[r²SCAN+D3(BJ)] In3Ga2As4P (space group Cm): calculated band gap = 0.49 eV
[HSE06] MgO (space group Fm-3m): calculated band gap = 6.69 eV [experiment: band gap = 7.7 eV (direct, optical)]
[r2SCAN] ordered Cu3Ga0.75Al0.25 (space group No. 123): calculated band gap = 0.00 eV
[r²SCAN+rVV10] CuGe2Sb2 (space group No. 166): calculated band gap = 0.00 eV